DFT results

formula	symmetry	system	method	remark	result	lab value
Co6Ca2P5	I4/mmm, tetragonal	-	DFT-r2SCAN	-	density 5.67 g/cc	-
Zn2Ag10Ca	Fmmm, orthorhombic	-	DFT-r2SCAN	-	principal component of the electric field gradient at the zinc site -3.00 ×10²¹ V/m²; η of the EFG at Zn 0.82; magnitude of the Zn quadrupole coupling constant 8.86 MHz; highest zero-field quadrupole resonance frequency of the Zn nuclei 2.41 MHz	-
EuB6(111) slab	Pm-3m, cubic	terminated by 3 B over Eu	DFT-r2SCAN	-	azimuthally averaged tensile surface stress 0.8 N/m	-
orthorhombic Fe7C3	Pnma, orthorhombic	dilute oxygen-for-carbon substitution	DFT-r2SCAN	with a chemical potential of 0.0 eV for the replaced atom	heat of solution ΔH_sol from the pure element -1.25 eV	-
Zr2Ga2Al	Fdd2	-	DFT-r2SCAN	-	elastic tensor component C11 245 GPa; elastic tensor component C12 71.1 GPa; elastic tensor component C13 53.0 GPa; elastic tensor component C22 207 GPa; elastic tensor component C23 82.0 GPa; elastic tensor component C33 238 GPa	-
WSSe	R3m, rhombohedral	biaxial ε∥ = +0.5%, (0001) plane	BEEF-vdW	-	atomic volume 21.1 A^3/atom	-
(C10H6)(C8H4N2)	P-1	-	r²SCAN+rVV10 shifted to the HSE06 gap	-	E_onset (direct absorption, α = 1/μm) 3.46 eV; calculated onset energy in excess of the band gap Eg 0.03 eV; E_onset (direct absorption, α = 10/μm) 3.58 eV; direct absorption coefficient at 589 nm 0.00 per μm; ideal PCE at 0.5 μm absorber thickness (direct transitions only) 1.1 %	-
Ba5Bi4	Cmce	-	r²SCAN+rVV10 shifted to the HSE06 gap	-	calculated onset energy in excess of the band gap Eg 0.45 eV; E_onset (direct absorption, α = 10/μm) 1.52 eV; direct absorption coefficient at 589 nm 35 per μm; ideal PCE at 0.5 μm absorber thickness (direct transitions only) 7.8 %	-
SrNb2S4	Pbcm	-	DFT-r2SCAN	-	atomic volume 21.2 A^3/atom	-
TiSc4Se3	Cmmm, orthorhombic	-	DFT-PBEsol	not the ground state	atomic volume 20.3 A^3/atom	-
Cd3Se2S	Pm	-	DFT-r2SCAN	-	Cd-site bond length averaged over the 4 nearest neighbours 2.622 Å	-
BaSO4	Pnma, orthorhombic	samarium-for-barium substitution	r²SCAN with HSE06 band edges	4f levels left out	(1+/1−) charge transition level above the VBM 4.97 eV; (1+/1−) charge transition level below the CBM 3.15 eV; (1−/3−) charge transition level above the VBM 5.95 eV; (1−/3−) charge transition level below the CBM 2.17 eV	-
Ta3Hf2W3	Immm	-	PET-OMat-S (machine-learned potential)	-	enthalpy of formation 0.04 eV/atom	-
α-GeTe	R3m	+1.5% shear strain between [0001] and [1-100]	DFT-HSE06	-	calculated energy gap 0.71 eV	unstrained GeTe (R3m): optical gap = 0.5 eV
Pd2AgLiF6	R3, rhombohedral	-	DFT-r2SCAN	-	net magnetization 0.00 Bohr magnetons per atom	-
AuFe2Sc8	C2/m, monoclinic	-	DFT-r2SCAN	-	average Bader charge of Sc 1.17 e; average Bader charge of Fe -3.13 e; average Bader charge of Au -3.11 e	-
CaLaPd	I4mm	La 3d core level, reference: fcc lanthanum, in space group 225	DFT-r2SCAN	-	core-level shift in the initial-state approximation 0.25 eV	-
PdNi2	P-3m1	-	LDA (VWN)	-	net magnetization 0.52 Bohr magnetons per atom	-
Ga8SbAs7	F-43m, cubic	silicon-for-gallium substitution, 16e Wyckoff site, (x, y, z) = (0.13, 0.13, 0.13)	DFT-HSE06	-	(1+/0) charge transition level above the VBM 0.91 eV; (1+/0) charge transition level below the CBM 0.00 eV	-
PdCsCl3	Ibam, orthorhombic	-	r²SCAN + SOC	The undoped crystal's own electrons and holes change the coefficient by 10 μV/K or more up to 10¹⁸ per cm³ at 900 K, and the second set's often at heavier doping and lower temperature too. Those values hang on the gap, and on giving electrons and holes the same relaxation time. r2SCAN usually makes a gap too narrow. HSE06 gives these bands a gap of 3.05 eV; The holes are so heavy that they may hop rather than move in bands, which the calculation assumes	Seebeck coefficient along a at zero doping and T = 900 K -830 μV K⁻¹; intrinsic Seebeck coefficient along the b axis at 900 K -842 μV K⁻¹	-
Ga3Cu4Ca2Ge	P-4m2, tetragonal	-	DFT-r2SCAN	-	incompressibility 80 GPa	-
KPb2LaBr8	P2/m	-	r²SCAN+rVV10	-	E_hull 80 meV/atom; cohesive energy 3.49 eV/atom; density 4.58 g/cc; formation energy E_f calculated with spin–orbit coupling (SOC) -1.510 eV/atom	-
TaSr3As3O	Pnma, orthorhombic	-	DFT-HSE06	-	calculated energy gap 1.85 eV	-
Ni7Ba2F18	P-1, triclinic	-	r²SCAN+U	-	E_hull 0.0 meV/atom; density 5.13 g/cc	-